Calculated properties

1. Cr1 P4 [C2/m, monoclinic]: r²SCAN distance to the convex hull 10 meV atom⁻¹, E_coh per atom 3.71 eV atom⁻¹, D(EF) 0.24 per eV per atom, unrenormalized Sommerfeld coefficient γ0 2.85 mJ/(mol K²), crystallographic density Dx 3.61 g cm⁻³
2. Co3 Ga5 Mg2 [C2/c, monoclinic]: r²SCAN distance to the convex hull 111 meV atom⁻¹, E_coh per atom 3.28 eV atom⁻¹, D(EF) 0.37 per eV per atom, unrenormalized Sommerfeld coefficient γ0 8.8 mJ/(mol K²), crystallographic density Dx 6.57 g cm⁻³